Simulation summary

Q: What does r²SCAN+rVV10 give for USb$_{2}$S$_{6}$ (C2/m)?
A: The electron mass parallel to the b-axis is 1.2 m_e and the electron effective mass at 3° from the c axis is 9.7 m_e.